Simulation summary

LaCaS2 (space group P4/mmm, No. 123) | PET-OMAD-S (machine-learned potential) | frequency of the lowest Γ-point optical mode (negative values denote imaginary frequencies) 101.9 cm⁻¹ | mean linear thermal expansivity at 300 K 21.91 10⁻⁶/K | CTE perpendicular to c at 300 K 20.80 10⁻⁶/K | α_c at 300 K 24.14 10⁻⁶/K | Grüneisen constant γ at 300 K 2.760 | C_p(300 K) 98.16 J/(mol K)
Al2La6NO (space group Fm-3m, No. 225) | PBEsol | frequency of the lowest Γ-point optical mode (negative values denote imaginary frequencies) 41.34 cm⁻¹ | mean linear thermal expansivity at 300 K 8.367 10⁻⁶/K | Grüneisen constant γ at 300 K 1.151 | C_p(300 K) 239.5 J/(mol K) | S(298.15 K) 373.9 J/(mol K)
RhIr (space group R-3m, No. 166) | PBEsol | frequency of the lowest Γ-point optical mode (negative values denote imaginary frequencies) 132.0 cm⁻¹ | mean linear thermal expansivity at 300 K 6.762 10⁻⁶/K | CTE perpendicular to c at 300 K 6.319 10⁻⁶/K | α_c at 300 K 7.649 10⁻⁶/K | Grüneisen constant γ at 300 K 2.382 | C_p(300 K) 49.54 J/(mol K)
CuAu-type copper indium sulfide (CuInS2) | PET-OMAD-S (machine-learned potential) | frequency of the lowest Γ-point optical mode (negative values denote imaginary frequencies) 59.94 cm⁻¹ | mean linear thermal expansivity at 300 K 6.653 10⁻⁶/K | Grüneisen constant γ at 300 K 0.793 | C_p(300 K) 92.12 J/(mol K) | S(298.15 K) 136.04 J/(mol K)
RuNb3 (space group P4/mmm, No. 123) | PBEsol | frequency of the lowest Γ-point optical mode (negative values denote imaginary frequencies) 132.4 cm⁻¹ | mean linear thermal expansivity at 300 K 5.975 10⁻⁶/K | Grüneisen constant γ at 300 K 1.644 | C_p(300 K) 96.44 J/(mol K) | S(298.15 K) 125.04 J/(mol K)
YO2 (space group C2/m, No. 12) | PBEsol | frequency of the lowest Γ-point optical mode (negative values denote imaginary frequencies) 138.1 cm⁻¹ | mean linear thermal expansivity at 300 K 6.619 10⁻⁶/K | Grüneisen constant γ at 300 K 1.135 | C_p(300 K) 59.43 J/(mol K) | S(298.15 K) 57.96 J/(mol K)
NiLuSiN (space group P4/nmm, No. 129) | r²SCAN | frequency of the lowest Γ-point optical mode (negative values denote imaginary frequencies) 91.07 cm⁻¹ | mean linear thermal expansivity at 300 K 9.242 10⁻⁶/K | Grüneisen constant γ at 300 K 1.742 | C_p(300 K) 84.04 J/(mol K) | S(298.15 K) 94.72 J/(mol K)
Al5ZrTi2 (space group I4/mmm, No. 139) | PET-OMAD-S (machine-learned potential) | frequency of the lowest Γ-point optical mode (negative values denote imaginary frequencies) 159.4 cm⁻¹ | mean linear thermal expansivity at 300 K 10.92 10⁻⁶/K | Grüneisen constant γ at 300 K 1.501 | C_p(300 K) 180.88 J/(mol K) | S(298.15 K) 194.00 J/(mol K)
Mg2SSe (space group R-3m, No. 166) | PET-OMAD-S (machine-learned potential) | frequency of the lowest Γ-point optical mode (negative values denote imaginary frequencies) 132.9 cm⁻¹ | mean linear thermal expansivity at 300 K 16.78 10⁻⁶/K | CTE perpendicular to c at 300 K 17.48 10⁻⁶/K | α_c at 300 K 15.39 10⁻⁶/K | Grüneisen constant γ at 300 K 1.762 | C_p(300 K) 95.00 J/(mol K)
YScN2 (space group P2/m, No. 10) | r²SCAN | frequency of the lowest Γ-point optical mode (negative values denote imaginary frequencies) 130.1 cm⁻¹ | mean linear thermal expansivity at 300 K 8.925 10⁻⁶/K | Grüneisen constant γ at 300 K 1.952 | C_p(300 K) 81.20 J/(mol K) | S(298.15 K) 75.76 J/(mol K)
Al2IrNb (space group P4/mmm, No. 123) | r²SCAN | frequency of the lowest Γ-point optical mode (negative values denote imaginary frequencies) 132.4 cm⁻¹ | mean linear thermal expansivity at 300 K 7.189 10⁻⁶/K | Grüneisen constant γ at 300 K 1.639 | C_p(300 K) 90.40 J/(mol K) | S(298.15 K) 104.04 J/(mol K)
Zr3ScO (space group Pm-3m, No. 221) | r²SCAN | frequency of the lowest Γ-point optical mode (negative values denote imaginary frequencies) 125.9 cm⁻¹ | mean linear thermal expansivity at 300 K 7.389 10⁻⁶/K | Grüneisen constant γ at 300 K 1.301 | C_p(300 K) 117.00 J/(mol K) | S(298.15 K) 153.45 J/(mol K)
Zr2N2S (space group P-3m1) | PBEsol | frequency of the lowest Γ-point optical mode (negative values denote imaginary frequencies) 161.6 cm⁻¹ | mean linear thermal expansivity at 300 K 6.792 10⁻⁶/K | CTE perpendicular to c at 300 K 5.486 10⁻⁶/K | α_c at 300 K 9.405 10⁻⁶/K | Grüneisen constant γ at 300 K 1.517 | C_p(300 K) 98.35 J/(mol K)
AlGa3BAs5 (space group Imm2, No. 44) | r²SCAN | frequency of the lowest Γ-point optical mode (negative values denote imaginary frequencies) 61.47 cm⁻¹ | mean linear thermal expansivity at 300 K 5.248 10⁻⁶/K | Grüneisen constant γ at 300 K 0.726 | C_p(300 K) 222.8 J/(mol K) | S(298.15 K) 289.1 J/(mol K)
GaAl5N5As (space group R3) | r²SCAN | frequency of the lowest Γ-point optical mode (negative values denote imaginary frequencies) 148.9 cm⁻¹ | mean linear thermal expansivity at 300 K 3.801 10⁻⁶/K | Grüneisen constant γ at 300 K 0.811 | C_p(300 K) 206.9 J/(mol K) | S(298.15 K) 167.6 J/(mol K)
InAlN2 (space group Pmc2_1, No. 26) | PBEsol | frequency of the lowest Γ-point optical mode (negative values denote imaginary frequencies) 92.77 cm⁻¹ | mean linear thermal expansivity at 300 K 3.614 10⁻⁶/K | Grüneisen constant γ at 300 K 0.788 | C_p(300 K) 70.36 J/(mol K) | S(298.15 K) 65.84 J/(mol K)
ScCaSb (space group I4/mmm, No. 139) | PBEsol | frequency of the lowest Γ-point optical mode (negative values denote imaginary frequencies) 82.13 cm⁻¹ | mean linear thermal expansivity at 300 K 12.14 10⁻⁶/K | Grüneisen constant γ at 300 K 1.244 | C_p(300 K) 74.85 J/(mol K) | S(298.15 K) 111.36 J/(mol K)
Bi2Ca2Ba (space group P-3m1, No. 164) | r²SCAN | frequency of the lowest Γ-point optical mode (negative values denote imaginary frequencies) 54.55 cm⁻¹ | mean linear thermal expansivity at 300 K 13.46 10⁻⁶/K | CTE perpendicular to c at 300 K 12.18 10⁻⁶/K | α_c at 300 K 16.03 10⁻⁶/K | Grüneisen constant γ at 300 K 1.175 | C_p(300 K) 123.35 J/(mol K)
MgY3N (space group Pm-3m) | r²SCAN | frequency of the lowest Γ-point optical mode (negative values denote imaginary frequencies) 117.5 cm⁻¹ | mean linear thermal expansivity at 300 K 8.707 10⁻⁶/K | Grüneisen constant γ at 300 K 1.181 | C_p(300 K) 118.50 J/(mol K) | S(298.15 K) 158.30 J/(mol K)
Ge3SiO8 (space group Cmmm, No. 65) | r²SCAN | frequency of the lowest Γ-point optical mode (negative values denote imaginary frequencies) 183.0 cm⁻¹ | mean linear thermal expansivity at 300 K 4.596 10⁻⁶/K | Grüneisen constant γ at 300 K 1.202 | C_p(300 K) 193.8 J/(mol K) | S(298.15 K) 139.9 J/(mol K)
V3PtN (space group Pm-3m) | PBEsol | frequency of the lowest Γ-point optical mode (negative values denote imaginary frequencies) 152.3 cm⁻¹ | mean linear thermal expansivity at 300 K 6.852 10⁻⁶/K | Grüneisen constant γ at 300 K 1.884 | C_p(300 K) 106.80 J/(mol K) | S(298.15 K) 127.25 J/(mol K)
In2Sc2YN5 (space group C2/m, No. 12) | PET-OMAD-S (machine-learned potential) | frequency of the lowest Γ-point optical mode (negative values denote imaginary frequencies) 117.5 cm⁻¹ | mean linear thermal expansivity at 300 K 9.919 10⁻⁶/K | Grüneisen constant γ at 300 K 1.937 | C_p(300 K) 206.8 J/(mol K) | S(298.15 K) 208.3 J/(mol K)
PtSnO4 (space group P2/m, No. 10) | PBEsol | frequency of the lowest Γ-point optical mode (negative values denote imaginary frequencies) 124.6 cm⁻¹ | mean linear thermal expansivity at 300 K 5.703 10⁻⁶/K | Grüneisen constant γ at 300 K 1.222 | C_p(300 K) 110.22 J/(mol K) | S(298.15 K) 106.92 J/(mol K)
antiperovskite GaCr3N | PET-OMAD-S (machine-learned potential) | frequency of the lowest Γ-point optical mode (negative values denote imaginary frequencies) 100.0 cm⁻¹ | mean linear thermal expansivity at 300 K 5.833 10⁻⁶/K | Grüneisen constant γ at 300 K 1.326 | C_p(300 K) 102.95 J/(mol K) | S(298.15 K) 119.70 J/(mol K)
Ga4PAs2Sb (space group P-4m2, No. 115) | r²SCAN | frequency of the lowest Γ-point optical mode (negative values denote imaginary frequencies) 43.45 cm⁻¹ | mean linear thermal expansivity at 300 K 6.277 10⁻⁶/K | Grüneisen constant γ at 300 K 0.806 | C_p(300 K) 185.20 J/(mol K) | S(298.15 K) 255.76 J/(mol K)
Y3MgO (space group Pm-3m, No. 221) | PBEsol | frequency of the lowest Γ-point optical mode (negative values denote imaginary frequencies) 128.7 cm⁻¹ | mean linear thermal expansivity at 300 K 11.12 10⁻⁶/K | Grüneisen constant γ at 300 K 1.373 | C_p(300 K) 119.15 J/(mol K) | S(298.15 K) 158.80 J/(mol K)
In4PAsN2 (space group P-42m, No. 111) | PET-OMAD-S (machine-learned potential) | frequency of the lowest Γ-point optical mode (negative values denote imaginary frequencies) 74.27 cm⁻¹ | mean linear thermal expansivity at 300 K 5.655 10⁻⁶/K | Grüneisen constant γ at 300 K 0.814 | C_p(300 K) 175.68 J/(mol K) | S(298.15 K) 238.16 J/(mol K)
anti-K2NiF4-type Ca4As2O | r²SCAN | frequency of the lowest Γ-point optical mode (negative values denote imaginary frequencies) 106.9 cm⁻¹ | mean linear thermal expansivity at 300 K 15.20 10⁻⁶/K | CTE perpendicular to c at 300 K 9.201 10⁻⁶/K | α_c at 300 K 27.21 10⁻⁶/K | Grüneisen constant γ at 300 K 1.700 | C_p(300 K) 164.15 J/(mol K)
CuAgO2 (space group Pmmm, No. 47) | r²SCAN | frequency of the lowest Γ-point optical mode (negative values denote imaginary frequencies) 97.91 cm⁻¹ | mean linear thermal expansivity at 300 K 4.825 10⁻⁶/K | Grüneisen constant γ at 300 K 0.601 | C_p(300 K) 84.36 J/(mol K) | S(298.15 K) 102.92 J/(mol K)
AlAgSiO4 (space group I-4, No. 82) | r²SCAN | frequency of the lowest Γ-point optical mode (negative values denote imaginary frequencies) 74.90 cm⁻¹ | mean linear thermal expansivity at 300 K 6.768 10⁻⁶/K | Grüneisen constant γ at 300 K 0.797 | C_p(300 K) 118.51 J/(mol K) | S(298.15 K) 134.33 J/(mol K)
GaAl2N3 (space group C222) | PET-OMAD-S (machine-learned potential) | frequency of the lowest Γ-point optical mode (negative values denote imaginary frequencies) 185.6 cm⁻¹ | mean linear thermal expansivity at 300 K 3.441 10⁻⁶/K | Grüneisen constant γ at 300 K 0.787 | C_p(300 K) 97.62 J/(mol K) | S(298.15 K) 75.30 J/(mol K)
SrAg2Se2 (space group P-3m1) | PET-OMAD-S (machine-learned potential) | frequency of the lowest Γ-point optical mode (negative values denote imaginary frequencies) 49.76 cm⁻¹ | mean linear thermal expansivity at 300 K 22.74 10⁻⁶/K | CTE perpendicular to c at 300 K 20.61 10⁻⁶/K | α_c at 300 K 26.99 10⁻⁶/K | Grüneisen constant γ at 300 K 2.121 | C_p(300 K) 127.15 J/(mol K)